1. ScCo2RhC (P4/mmm): r²SCAN reflectance at a wavelength of 450 nm 51 %, reflectance at a wavelength of 550 nm 51 %, reflectance at a wavelength of 633 nm 50 %, reflectance at a wavelength of 650 nm 51 %
2. Ti5Ru4Pd (P4/mmm): r²SCAN reflectance at a wavelength of 450 nm 59 %, reflectance at a wavelength of 550 nm 55 %, reflectance at a wavelength of 633 nm 55 %, reflectance at a wavelength of 650 nm 55 %
3. LaCoRuGa2 (I-4m2): r²SCAN reflectance at a wavelength of 450 nm 46 %, reflectance at a wavelength of 550 nm 49 %, reflectance at a wavelength of 633 nm 53 %, reflectance at a wavelength of 650 nm 55 %
4. La2Ag3InAl4 (P-4m2): r²SCAN reflectance at a wavelength of 450 nm 52 %, reflectance at a wavelength of 550 nm 53 %, reflectance at a wavelength of 633 nm 54 %, reflectance at a wavelength of 650 nm 53 %
5. La2AgZn (Pmm2): r²SCAN reflectance at a wavelength of 450 nm 55 %, reflectance at a wavelength of 550 nm 61 %, reflectance at a wavelength of 633 nm 62 %, reflectance at a wavelength of 650 nm 62 %
6. Sr2Pd4AlGe3 (P-4m2): r²SCAN reflectance at a wavelength of 450 nm 52 %, reflectance at a wavelength of 550 nm 67 %, reflectance at a wavelength of 633 nm 70 %, reflectance at a wavelength of 650 nm 69 %
7. Ca2MgPt3Si4 (P-4m2): r²SCAN reflectance at a wavelength of 450 nm 40 %, reflectance at a wavelength of 550 nm 55 %, reflectance at a wavelength of 633 nm 62 %, reflectance at a wavelength of 650 nm 64 %
8. CaLaCuSi3 (Fmmm): r²SCAN reflectance at a wavelength of 450 nm 45 %, reflectance at a wavelength of 550 nm 45 %, reflectance at a wavelength of 633 nm 42 %, reflectance at a wavelength of 650 nm 41 %